Within r2SCAN meta-GGA, LiFeF4 (space group I-4) is found to have a conventional cell volume of 296.6 Å³ and a number of atoms in the cell of 12.
Rb3CdF6 (space group P21/c) was studied in r2SCAN meta-GGA, where its conventional cell volume (20 atoms) equals 401.4 Å³.
K4CdAs2 (space group R-3m) was studied in r2SCAN+rVV10, where its conventional cell volume (hexagonal axes, Z = 3) equals 789.4 Å³.
Within PBEsol, at 300 K with vibrations, on the crystal relaxed again in that, calcite calcium carbonate (space group R-3c) is found to have a conventional cell volume (hexagonal axes) of 368.7 Å³ and a number of formula units Z of 6.
Ti2SnGeO8 (space group Cmm2) was studied in PET-MAD-S 1.6 (machine-learned potential), where its conventional cell volume (24 atoms) equals 253.2 Å³ and its volume per atom equals 10.55 Å³.
YInOTe2 (space group P4/nmm) was studied in OFR2, where its conventional cell volume equals 256.2 Å³ and its number of atoms in the cell equals 10.
hafnium titanate (space group P-42_1m) was studied in GGA-PBEsol, where its conventional cell volume equals 136.0 Å³ and its number of atoms in the cell equals 12.
V4Ga2C3 (space group P6_3/mmc) was studied in r2SCAN meta-GGA, where its conventional cell volume (Z = 2) equals 201.8 Å³.